Crystal & Symmetry & Method & Result \\
\hline
In5Ga2N7 & R3m & SG4 & unit cell volume (hexagonal axes) 599.9 Å³; number of atoms in the cell 42 \\
Hf6CoTe2 & P-62m & r2SCAN+rVV10 & unit cell volume (Z = 1) 180.6 Å³; volume per atom 20.07 Å³ \\
La3UAs4 & Pm-3m & r2SCAN & volume of the unit cell (Z = 1) 231.1 Å³; volume per atom 28.89 Å³ \\
Cu2NiSn & Amm2 & PBEsol & unit-cell volume 212.8 Å³; number of formula units Z 4; volume per atom 13.30 Å³ \\
Sb2InGaS6 & R3 & SCAN+rVV10 & cell volume V (hexagonal axes) 693.0 Å³; number of formula units Z 3 \\
LaBiZnO4 & P4/nmm & r2SCAN+rVV10 & conventional cell volume 228.3 Å³; number of formula units Z 2; volume per atom 16.31 Å³ \\
Na2AuBi & Cmcm & HSE06 & volume of the unit cell 433.6 Å³; number of atoms in the cell 16 \\
ScCo2 & Fd-3m & r2SCAN & volume of the unit cell 328.1 Å³; number of formula units Z 8 \\
LiLuTi2O6 & R3 & HSE06 & unit cell volume (hexagonal axes, Z = 3) 340.8 Å³; volume per atom 11.36 Å³ \\
Ni2CuAgInSn & Amm2 & r2SCAN & unit-cell volume 208.0 Å³; number of formula units Z 2; volume per atom 17.33 Å³ \\
TaW2N3 & P-62m & PET-OMat-S (machine-learned potential) & conventional cell volume 63.56 Å³; number of atoms in the cell 6 \\
Ca2Ge3O8 & C2/m & r2SCAN & unit-cell volume 302.6 Å³; number of formula units Z 2; volume per atom 11.64 Å³ \\
AgCuCoSn & Pmm2 & PET-MAD-S 1.6 (machine-learned potential) & conventional cell volume (Z = 2) 119.8 Å³ \\
PtAuO2 & P2/m & SevenNet-0 (machine-learned potential) & volume of the conventional unit cell (8 atoms) 116.9 Å³ \\
RbBePO4 & Pna2_1 & r2SCAN & volume of the unit cell (Z = 4) 371.0 Å³ \\
Lu2RuAgC & P4/mmm & SevenNet-0 (machine-learned potential) & conventional cell volume (5 atoms) 91.42 Å³; volume per atom 18.28 Å³ \\